We ran r2SCAN on Ni₂RuIrAl₄ [No. 166] and found that its net magnetization is 0.085 T and its spin polarization at the Fermi level is -6 %. When the (101̄2) surface of YScO₃ [No. 194] (half a layer of O termination above ScO, from the bulk band edges) is calculated with HSE06, the surface electron affinity is 2.06 eV. When the (1-12) surface of Ge4Se3S [P-1] (ending in SeS over 2 Se and 4 Ge) is calculated with r²SCAN+rVV10, the outward relaxation of surface S atoms relative to the slab center is -0.10 Å and the outward relaxation of surface Se atoms relative to the slab center is 0.06 Å. We ran r2SCAN on Ba₂PdHg₃Ga₄ [No. 115] and found that its V/N is 24.3 Å^3/atom. We ran HSE06 on K3Ca2TaO6 [C2/m] and found that its theoretical minimum vertical gap between the valence and conduction bands is 5.70 eV, its theoretical band gap with SOC is 5.66 eV and its theoretical lowest direct bandgap including spin-orbit interaction is 5.69 eV. We ran PBEsol on TiMo2Co [Imm2] (remark: without LO-TO splitting) and found that its highest Γ-point phonon frequency is 298 cm-1. When PdAu₃Zn [No. 2] is calculated with r2SCAN, the bulk modulus K is 152 GPa. When Cs₂RuZnC₆N₆ [No. 225] is calculated with MACE-MPA-0 (machine-learned potential), the formation energy from the elements is -0.25 eV per atom.